Q: What does PBEsol+DMFT give for Ni₂LaMgP₂ in P3̄m1, trigonal (-1.5% (112̄0) biaxial strain)?
A: The electronic heat capacity coefficient γ is 7.830 mJ/(mol K²).

Q: What does DFT (r2SCAN) give for Ca3YRhO6 in R-3c?
A: The isochoric heat capacity (50 K) is 28 J/(mol K), the isochoric heat capacity (100 K) is 95 J/(mol K), the isochoric heat capacity (200 K) is 183 J/(mol K), the isochoric heat capacity (298 K) is 223 J/(mol K), the isochoric heat capacity (600 K) is 260 J/(mol K) and the isochoric heat capacity (1000 K) is 268 J/(mol K).

Q: What does DFT (r2SCAN) give for W₃Nb₂ in I4/mmm, tetragonal?
A: The energy above hull is 8 meV/atom, the cohesive energy is 7.41 eV/atom, the states at Fermi level is 0.47 per eV per atom, the unenhanced Sommerfeld coefficient is 5.55 mJ/(mol K²), the density is 14.72 g/cm³ and the formation energy with spin-orbit coupling is -0.039 eV/atom.

Q: What does DFT (r2SCAN) give for Zn₄Pt₄La₃ in Immm, orthorhombic?
A: The volume at 300 K is 20.66 Å³/atom, the density at 300 K is 10.66 g/cm³, the static bulk modulus is 101 GPa, the bulk modulus at 0 K is 100 GPa, the bulk modulus at 300 K is 96 GPa and the heat capacity at constant pressure at 300 K is 277 J/(mol K).

Task: estimate the DFT (r2SCAN) result for AlGa₃Sr in I4mm, tetragonal.
Answer: energy above hull 29 meV/atom, cohesive energy 3.21 eV/atom, states at Fermi level 0.20 per eV per atom, unenhanced Sommerfeld coefficient 2.35 mJ/(mol K²) and density 5.05 g/cm³

Q: What does r2SCAN+U give for Sr2FeRhO6 in R-3?
A: The vibrational entropy (50 K) is 15 J/(mol K), the vibrational entropy (100 K) is 59 J/(mol K), the vibrational entropy (200 K) is 151 J/(mol K), the vibrational entropy (298 K) is 226 J/(mol K), the vibrational entropy (600 K) is 382 J/(mol K) and the vibrational entropy (1000 K) is 505 J/(mol K).

Q: What does DFT (r2SCAN) give for Ba₄LiSb₃O₁₂ in Im3̄m, cubic?
A: The isochoric heat capacity (50 K) is 84 J/(mol K), the isochoric heat capacity (100 K) is 206 J/(mol K), the isochoric heat capacity (200 K) is 344 J/(mol K), the isochoric heat capacity (298 K) is 408 J/(mol K), the isochoric heat capacity (600 K) is 470 J/(mol K) and the isochoric heat capacity (1000 K) is 488 J/(mol K).

Q: What does DFT (r2SCAN) give for CuPt₂NiSc₂ in Ibam, orthorhombic?
A: The energy above hull is 59 meV/atom, the cohesive energy is 5.49 eV/atom, the states at Fermi level is 0.45 per eV per atom, the unenhanced Sommerfeld coefficient is 6.36 mJ/(mol K²), the density is 10.24 g/cm³ and the formation energy with spin-orbit coupling is -0.812 eV/atom.

Task: estimate the PBEsol+DMFT result for Cu₂Sr₃O₅ in Cmmm, orthorhombic.
Answer: electronic heat capacity coefficient γ 9.16 mJ/(mol K²)

Task: estimate the DFT (r2SCAN) result for Hf₆ON in R3̄, rhombohedral.
Answer: vibrational entropy (50 K) 25.6 J/(mol K), vibrational entropy (100 K) 87.2 J/(mol K), vibrational entropy (200 K) 184.0 J/(mol K), vibrational entropy (298 K) 252.0 J/(mol K), vibrational entropy (600 K) 382.4 J/(mol K) and vibrational entropy (1000 K) 482.4 J/(mol K)

Q: What does PBEsol+DMFT give for Au₂Pt₃Ti in Cmmm, orthorhombic?
A: The electronic heat capacity coefficient γ is 6.966 mJ/(mol K²).

Task: estimate the DFT (r2SCAN) result for TaY₃N₄ in Cmmm, orthorhombic.
Answer: energy above hull 67 meV/atom, cohesive energy 6.68 eV/atom, states at Fermi level 0.21 per eV per atom, unenhanced Sommerfeld coefficient 4.00 mJ/(mol K²), density 7.90 g/cm³ and formation energy with spin-orbit coupling -1.740 eV/atom

Task: estimate the DFT (r2SCAN) result for Pt₃Co in Pm3̄m, cubic.
Answer: isochoric heat capacity (50 K) 36.0 J/(mol K), isochoric heat capacity (100 K) 72.4 J/(mol K), isochoric heat capacity (200 K) 91.6 J/(mol K), isochoric heat capacity (298 K) 96.0 J/(mol K), isochoric heat capacity (600 K) 98.8 J/(mol K) and isochoric heat capacity (1000 K) 99.6 J/(mol K)

Q: What does DFT (r2SCAN) give for non-crystalline Ni₅₀Ta₁₂B₃₈ (remark: a learned potential made the glass)?
A: The states at Fermi level is 0.48 per eV per atom and the bare Sommerfeld coefficient is 1.3 ×10⁻⁴ k_B/K per atom.

Task: estimate the PBEsol+DMFT result for ZrNbAl3Ga in R3m.
Answer: electronic heat capacity coefficient γ 5.406 mJ/(mol K²)

Q: What does PBEsol+DMFT give for V₃S₂Se₄ in P3m1, trigonal (lattice fixed to that of Mo₃S₂Se₄)?
A: The electronic heat capacity coefficient γ is 42.030 mJ/(mol K²).

Q: What does DFT (r2SCAN) give for AlZnAg₂ in P4/mmm, tetragonal?
A: The energy above hull is 28 meV/atom, the cohesive energy is 2.72 eV/atom, the states at Fermi level is 0.18 per eV per atom, the unenhanced Sommerfeld coefficient is 1.64 mJ/(mol K²) and the density is 8.13 g/cm³.

Task: estimate the PBEsol+DMFT at 600 K with a fixed double counting result for Ti2MoC2 in C2/m.
Answer: magnetic ions' share of the states at the poorer edge of the gap by DMFT, taken as 0 if there is no gap or a wide band sets it 0.00 % and electronic heat capacity coefficient by DMFT 7.70 mJ/(mol K²)

Q: What does DFT (r2SCAN) give for Zn₂GeAs₄ in Pnma, orthorhombic?
A: The isochoric heat capacity (50 K) is 54.6 J/(mol K), the isochoric heat capacity (100 K) is 112.0 J/(mol K), the isochoric heat capacity (200 K) is 153.3 J/(mol K), the isochoric heat capacity (298 K) is 164.5 J/(mol K), the isochoric heat capacity (600 K) is 172.2 J/(mol K) and the isochoric heat capacity (1000 K) is 173.6 J/(mol K).

Q: What does DFT (r2SCAN) give for Sn₂Zr₆P in P6̄2m, hexagonal?
A: The energy above hull is 0.0 meV/atom, the cohesive energy is 5.71 eV/atom, the states at Fermi level is 0.32 per eV per atom, the unenhanced Sommerfeld coefficient is 6.66 mJ/(mol K²), the density is 7.01 g/cm³ and the formation energy with spin-orbit coupling is -0.815 eV/atom.

Q: What does DFT (r2SCAN) give for Al₂GaAu₇ in C2/c, monoclinic?
A: The energy above hull is 55 meV/atom, the cohesive energy is 3.59 eV/atom, the states at Fermi level is 0.26 per eV per atom, the unenhanced Sommerfeld coefficient is 6.2 mJ/(mol K²), the density is 14.3 g/cm³ and the formation energy with spin-orbit coupling is -0.204 eV/atom.

Task: estimate the PBEsol+DMFT result for B2 HfNi in Pm3̄m, cubic.
Answer: electronic heat capacity coefficient γ 4.384 mJ/(mol K²)

Q: What does r2SCAN+rVV10 give for C₆H₁₂N₂S₂ in P2₁/c, monoclinic?
A: The vibrational entropy (50 K) is 24 J/(mol K), the vibrational entropy (100 K) is 66 J/(mol K), the vibrational entropy (200 K) is 136 J/(mol K), the vibrational entropy (298 K) is 196 J/(mol K), the vibrational entropy (600 K) is 367 J/(mol K) and the vibrational entropy (1000 K) is 554 J/(mol K).

Q: What does DFT (r2SCAN) give for CuNi₃ in R3̄m, rhombohedral?
A: The energy above hull is 26 meV/atom, the cohesive energy is 4.44 eV/atom, the states at Fermi level is 1.02 per eV per atom, the unenhanced Sommerfeld coefficient is 9.60 mJ/(mol K²) and the density is 9.28 g/cm³.

Task: estimate the DFT (r2SCAN) result for SnPd₈V₂ in C2/m, monoclinic.
Answer: energy above hull 41 meV/atom, cohesive energy 4.45 eV/atom, states at Fermi level 0.74 per eV per atom, unenhanced Sommerfeld coefficient 19.2 mJ/(mol K²), density 10.67 g/cm³ and formation energy with spin-orbit coupling -0.324 eV/atom

Task: estimate the r2SCAN+U result for V₄KO₁₀ in Cmcm, orthorhombic.
Answer: energy above hull 4 meV/atom, states at Fermi level 0.14 per eV per atom, unenhanced Sommerfeld coefficient 4.8 mJ/(mol K²) and density 3.36 g/cm³

Q: What does DFT (r2SCAN) give for BiInAu₂ in Pm, monoclinic?
A: The energy above hull is 46 meV/atom, the cohesive energy is 2.99 eV/atom, the states at Fermi level is 0.38 per eV per atom, the unenhanced Sommerfeld coefficient is 3.60 mJ/(mol K²), the density is 12.89 g/cm³ and the formation energy with spin-orbit coupling is -0.077 eV/atom.

Q: What does r2SCAN+U give for FeMnSbO₆ in P4₂nm, tetragonal?
A: The vibrational entropy (50 K) is 3.6 J/(mol K), the vibrational entropy (100 K) is 23.4 J/(mol K), the vibrational entropy (200 K) is 81.9 J/(mol K), the vibrational entropy (298 K) is 138.6 J/(mol K), the vibrational entropy (600 K) is 269.1 J/(mol K) and the vibrational entropy (1000 K) is 377.1 J/(mol K).

Q: What does DFT (r2SCAN) give for GdLiO₂ in Pnma, orthorhombic?
A: The vibrational entropy (50 K) is 6.0 J/(mol K), the vibrational entropy (100 K) is 20.4 J/(mol K), the vibrational entropy (200 K) is 54.0 J/(mol K), the vibrational entropy (298 K) is 82.8 J/(mol K), the vibrational entropy (600 K) is 144.4 J/(mol K) and the vibrational entropy (1000 K) is 193.2 J/(mol K).

Q: What does PBEsol+DMFT give for Co₅FeCr₆ in Immm, orthorhombic?
A: The electronic heat capacity coefficient γ is 309.8 mJ/(mol K²).

Q: What does PBEsol+DMFT give for GaNiPtHf in P6̄m2, hexagonal?
A: The electronic heat capacity coefficient γ is 5.620 mJ/(mol K²).

Q: What does DFT (r2SCAN) give for PdNi₃TiZr₂As₄ in Pm, monoclinic?
A: The energy above hull is 39 meV/atom, the cohesive energy is 4.97 eV/atom, the states at Fermi level is 0.20 per eV per atom, the unenhanced Sommerfeld coefficient is 5.2 mJ/(mol K²) and the density is 7.53 g/cm³.